Calculated properties

r2SCAN run on Ga₃Ir₂Sc₂ (C2/m, no. 12) finished: ε_2^inter(3 eV) = 15, ε_2^inter(5 eV) = 9.4
r2SCAN run on Ga₂Ru₄MgSc (P4/mmm, no. 123) finished: unscreened Drude plasma energy = 5.29 eV, lowest of the three principal unscreened plasma energies = 5.22 eV, lowest plasmon excitation energy = 18.97 eV, Q_LSP (−ε′/ε″) at 633 nm = 0.32, fraction of incident sunlight absorbed by an opaque specimen = 37 %, luminous transmittance of a 10 nm thick film = 42 %
PBEsol run on Cs2CoRhS4 (Imm2) finished: near-Fermi-level density of states (DOS, window half-width ≈ 0.4 eV) = 0.670 states/eV per atom, spin polarization near the Fermi level = -1.99 %, maximum phonon frequency at Γ (simulation cell) = 412.4 1/cm, highest spin magnetic moment among all atomic sites = 0.482 μ_B
r2SCAN run on Al₃F₁₁ (I4₁/amd, no. 141), (001) face (remark: perhaps lowered by a distortion) finished: E_surf = 1.94 J m⁻²
r2SCAN+U shifted to the HSE06 gap run on NiLi₅OF₅ (P4/mmm, no. 123) finished: n(E ⊥ c) at 589 nm = 1.59, refractive index along the c axis at 589 nm = 1.49
r2SCAN+rVV10 run on MnMg₄Se₅ (Cm, no. 8) finished: E_above_hull = 29 meV/atom, cohesive energy = 3.76 eV atom⁻¹, ρ_calc = 3.52 g/cm³
HSE06 run on MnMgO₂ (P2₁/m, no. 11) finished: calculated min. direct gap = 3.76 eV
r2SCAN run on Sr2Rh3PdGe4 (P-4m2) finished: ε_2^inter(0.5 eV) = 104, ε_2^inter(0.75 eV) = 60, ε_2^inter(1 eV) = 38, ε_2^inter(1.25 eV) = 30, ε_2^inter(1.5 eV) = 18, ε_2^inter(2 eV) = 8.2
r2SCAN+rVV10 with HSE06 band edges run on HgLiCsTe₂ (I4̄m2, no. 119), H in an interstitial position (Hᵢ), in the growth limit that most favours this defect finished: formation energy (charge +1, Fermi level at VBM) = 0.80 eV, formation energy (charge -1, Fermi level at VBM) = 3.43 eV
r2SCAN run on PtCu (P4/mmm) finished: formation energy from the elements = -0.15 eV atom⁻¹
r2SCAN+rVV10 run on C10H13CuN3O6 (P-1) finished: formation energy from the elements = -0.40 eV atom⁻¹
r2SCAN run on LiBeSb (P63mc) (remark: without LO-TO splitting) finished: highest-frequency Γ mode without LO–TO splitting = 457 1/cm
r2SCAN run on TaB (Cmcm), +1.5% uniaxial strain along [001] (remark: without LO-TO splitting) finished: highest-frequency Γ mode without LO–TO splitting = 589 1/cm
r2SCAN run on Ti4AsN2 (Cmcm) finished: Ti 3d contribution to N(E_F) in states per eV per Ti atom = 0.72, As 4s contribution to N(E_F) in states per eV per As atom = 0.008, As 4p contribution to N(E_F) in states per eV per As atom = 0.078, N 2p contribution to N(E_F) in states per eV per N atom = 0.064
r2SCAN run on NiAs-type cobaltous sulfide, neutral missing S atom (v_S), in the sulfur-rich limit finished: E_form = 1.73 eV
r2SCAN+U run on Cu₁₆Ca₇LiO₃₂ (P1, no. 1) finished: ρ_calc = 4.95 g/cm³, decomposition energy (negative if stable) = 34 meV/atom, density of states at the Fermi level = 0.26 per eV per atom